DFT results

K2Li2SeTe [P4mm] | SevenNet-0 (machine-learned potential) | volume 27.7 Å3/atom
SrFeTeO₆ [C2], start: r²SCAN | G0W0 from r2SCAN | G0W0 quasiparticle band gap (r2SCAN starting point) 2.19 eV | minimum spin-conserving direct band gap (r2SCAN+G0W0) 2.32 eV | energy separation between spin-up and spin-down conduction band edges from one-shot GW on r2SCAN 0.00 eV | energy separation between the spin-up and spin-down valence band maxima in single-shot GW starting from r2SCAN 0.00 eV
Ag₃Au₂Zn [P4/mmm] | PET-OMAD-S (machine-learned potential) | volume 16.4 Å3/atom
LaYAu2Si2 [P-3m1] | DFT (r2SCAN) | electric field gradient V_zz at La -1.57 ×10²¹ V/m² | (V_xx − V_yy)/V_zz at the La site 0.00 | La NQCC (absolute value) 7.80 MHz | highest nuclear quadrupole resonance frequency of lanthanum 1.67 MHz | electric field gradient V_zz at Y -0.73 ×10²¹ V/m² | (V_xx − V_yy)/V_zz at the Y site 0.00
MgHf₂O₅ [Cmcm], lithium dopant on a magnesium site | r2SCAN with HSE06 band edges | number of singly occupied orbitals in the +2 charge state 1 | number of singly occupied orbitals in the +1 charge state 0.00 | number of singly occupied orbitals in the 0 charge state 1 | number of singly occupied orbitals in the -1 charge state 0.00
MgFeAlO₄ [P4₁22] | r2SCAN+U | nearest-neighbour Al–O distance 1.79 Å | nearest-neighbour Fe–O distance 2.00 Å | nearest-neighbour Mg–O distance 2.05 Å
ZrSi₂O₆ [C2/c], silicon self-interstitial | r2SCAN with HSE06 band edges | (-1/0) acceptor level above the valence band 5.41 eV | (-1/0) acceptor level below the conduction band 1.38 eV | (-2/-1) double acceptor level above the valence band 5.73 eV | (-2/-1) double acceptor level below the conduction band 1.05 eV
W2Rh4Pt3 [C2/m] | DFT (r2SCAN) | mean atoms-in-molecules (AIM) charge on W 1.14 e | mean atoms-in-molecules (AIM) charge on Rh -0.15 e | mean atoms-in-molecules (AIM) charge on Pt -0.56 e
CaSi contact on Si(001), with segregated Ti | DFT (r2SCAN) | interfacial energy 0.45 J/m2
CuMgCoO₄ [Imma] | r2SCAN+U | hull distance 8 meV per atom | volumetric mass density 5.10 g cm⁻³
Tl₂AlH₅ [P4/mmm] | hybrid DFT (HSE06) | lowest zone-centre optic mode frequency (negative when imaginary) -113.0 cm⁻¹
Pt₂AgGe₄ [C2/m] | DFT (r2SCAN) | Pt-5d N(E_F) per eV per Pt atom 0.19 | Ag-4d N(E_F) per eV per Ag atom 0.098 | Ge-4s N(E_F) per eV per Ge atom 0.073 | Ge-4p N(E_F) per eV per Ge atom 0.34
Hf₂Ti₃C₄(201) slab [C2/m] | DFT (r2SCAN) | workfunction 3.52 eV
C₁₀H₁₂N₂O₄Zn [P2/c] | r2SCAN+rVV10 | volume 8.7 Å3/atom
SrPuH₂Cl₈ [C2/m] | r2SCAN+rVV10 | hull distance 55 meV per atom | energy of cohesion 3.52 eV atom⁻¹ | volumetric mass density 3.17 g cm⁻³ | energy of formation including the spin-orbit interaction -1.795 eV atom⁻¹
Tl2HgMnCl6 [C2/m] | r2SCAN + SOC | anisotropy constant K 0.016 MJ/m³ | MAE 0.026 meV per magnetic atom
Fm-3m Al(100) on Fm-3m ScSe(100) | r2SCAN+rVV10 | ideal work of separation (W_sep) 1.17 J/m2 | shortest nearest-neighbour distance across the interface 2.81 Å | work function difference (Al minus ScSe) 1.23 eV
NbAg4 [I4/m] | DFT (LDA) | N(E) within ~0.2 eV of E_F 1.008 states/eV per atom
Ru in the Cu matrix (T = 600 K) | DFT (r2SCAN) | Gibbs free energy of grain boundary segregation -0.176 eV | segregation energy at the most favourable site -0.251 eV | excess volume per solute atom 3.06 Å³
Sr₂InTaO₆(111̄) slab [C2/m], Sr₂O₂-terminated, with O beneath, from the bulk band edges | DFT (r2SCAN) | surface electron affinity χ -0.11 eV
Ba2InTaO6 [Fm-3m], at 300 K | DFT (r2SCAN) | percentage ratio of third-order to harmonic forces under classical thermal sampling 15 | percent of heat-carrying phonon scattering due to four-phonon processes 14 | wave-like tunneling share of κ_L in percent 6
Mn₂VGe [Fm3̄m] | DFT (r2SCAN) | Mn-3d N(E_F) per eV per Mn atom 0.21 | V-3d N(E_F) per eV per V atom 0.35 | Ge-4s N(E_F) per eV per Ge atom 0.012 | Ge-4p N(E_F) per eV per Ge atom 0.091
SrOsO₃(010) slab [Pnma] | DFT (r2SCAN) | surface formation energy 1.35 J/m2
Fe3GaAl2 [Pmmm] | DFT (r2SCAN) | average volume of iron atoms by Bader partitioning 15.7 Å³ | average volume of gallium atoms by Bader partitioning 13.7 Å³ | average volume of aluminum atoms by Bader partitioning 7.5 Å³
HoAu [Cmcm] | DFT (r2SCAN) | real part of the dielectric function at 633 nm -11 | optical dielectric constant (imaginary part, 633 nm) 15
Tl₄H₂SeSBr₂ [Pm] | DFT (PBEsol) | CBM effective mass 0.27 m_e
HfSn₂SSe₅ [P3m1] | r2SCAN+D3(BJ) | heat of formation -0.86 eV atom⁻¹
CsSb₂F₁₁ [P2₁/c] | DFT (r2SCAN) | mean atoms-in-molecules (AIM) charge on Cs 0.97 e | mean atoms-in-molecules (AIM) charge on Sb 3.39 e | mean atoms-in-molecules (AIM) charge on F -0.71 e
CmOI [Pmmn] | hybrid DFT (HSE06) | theoretical band gap E_g 3.82 eV
amorphous Sb38Se57S5 | r2SCAN+rVV10 (remark: a learned potential made the glass; its conductivities tend to be high) | minimum thermal conductivity κ_min at 300 K from the Cahill model 0.28 W/(m·K) | Cahill-Pohl minimum thermal conductivity at high temperature 0.28 W/(m·K) | longitudinal sound velocity v_l 2.37 km/s | transverse acoustic velocity 1.25 km/s
MgZr₂Pd₂Zn₂ [C2/m] | DFT (r2SCAN) | d_NN(Zn–Zn) 2.47 Å | nearest-neighbour Pd–Zn distance 2.57 Å | nearest-neighbour Mg–Zn distance 2.65 Å | nearest-neighbour Zr–Pd distance 2.78 Å
Ba₂SrB₁₈(100) slab [P4/mmm], terminated by 3 B, with 12 B beneath | DFT (r2SCAN) | workfunction 4.21 eV